First-principles data

Within DFT (r2SCAN), Ti2MoNi (Fm-3m) is found to have a unit cell volume (Z = 4) of 230.8 Å³.
Within vdW-DF-cx, SrPdAg₄ (P-6m2) is found to have a cell volume of 123.1 Å³, a number of atoms in the cell of 6 and a volume per atom of 20.52 Å³.
pyrochlore Lu2V2O7 (Fd-3m) was studied in r2SCAN+U, where its volume of the unit cell equals 971.5 Å³ and its number of atoms in the cell equals 88.
Within r2SCAN+rVV10, AuRhTe4 (C2/m) is found to have a unit cell volume (Z = 2) of 304.3 Å³.
zinc-blende InBi was studied in PET-MAD-S 1.6 (machine-learned potential), where its cell volume V equals 307.2 Å³ and its number of atoms in the cell equals 8.
PdSiS₃ (C2/m) was studied in DFT (LDA), where its unit cell volume (Z = 4) equals 381.8 Å³ and its volume per atom equals 19.09 Å³.
Within DFT (r2SCAN), Y₂RuO₆ (P-3m1) is found to have a conventional cell volume of 106.0 Å³ and a number of formula units Z of 1.
Ca₁₅ZnAl₂₄O₅₂ (R3m) was studied in DFT (r2SCAN), where its cell volume V (hexagonal axes, 276 atoms) equals 4035 Å³.